First-principles data

Calculations on Ti3CoOsCu (P3m1) with r2SCAN meta-GGA yield a cell volume V of 84.90 Å³ and a number of formula units Z of 1. Calculations on C18H16Cl2N4O2Te2 (No. 2) with r2SCAN+rVV10 yield a unit cell volume of 513.6 Å³ and a number of atoms in the cell of 44. Calculations on Sr3CaAu4Sb4 (No. 42) with PET-OMAD-S (machine-learned potential) yield a unit cell volume of 1298 Å³, a number of formula units Z of 4 and a volume per atom of 27.05 Å³. With r2SCAN meta-GGA, we obtain for ZnB2S4 (No. 82) a unit cell volume (Z = 2) of 219.7 Å³ and a volume per atom of 15.69 Å³. With r2SCAN meta-GGA, we obtain for SrNiGa4 (Cmcm) a volume of the unit cell (24 atoms) of 441.8 Å³ and a volume per atom of 18.41 Å³. With MS2, we obtain for Ba2Mg4GaSn3 (No. 115) a cell volume V of 280.6 Å³ and a number of formula units Z of 1. Calculations on Ta2RhSe6 (No. 12) with r2SCAN+rVV10 yield a cell volume of 394.7 Å³ and a number of atoms in the cell of 18. Calculations on Ca3MgF8 (No. 221) with DFT (PBEsol) yield a volume of the unit cell of 148.9 Å³, a number of formula units Z of 1 and a volume per atom of 12.41 Å³. With DFT (PBE), we obtain for SrAg5 (P6/mmm) a volume of the conventional unit cell (Z = 1) of 133.9 Å³. With r2SCAN+rVV10, we obtain for NaCuS (No. 63) a unit-cell volume of 253.3 Å³ and a number of atoms in the cell of 12. Calculations on ZnSc2SnN4 (Pm) with DFT (PBEsol) yield a cell volume V of 110.4 Å³, a number of formula units Z of 1 and a volume per atom of 13.80 Å³. With PET-OMAD-S (machine-learned potential), we obtain for PdCu4Sn (No. 216) a cell volume V of 321.4 Å³, a number of atoms in the cell of 24 and a volume per atom of 13.39 Å³. With r2SCAN meta-GGA, we obtain for Zr3B3N (No. 166) a unit-cell volume (hexagonal axes, Z = 6) of 496.0 Å³. With r2SCAN+rVV10, we obtain for Rb2TaNiS4 (No. 15) a volume of the unit cell of 871.4 Å³ and a number of atoms in the cell of 32. With DFT (PBEsol), we obtain for InCuAl2O4 (No. 187) a unit cell volume of 86.77 Å³ and a number of formula units Z of 1. Calculations on Ga2SnTe (I-42d) with r2SCAN+rVV10 yield a cell volume V (16 atoms) of 471.5 Å³.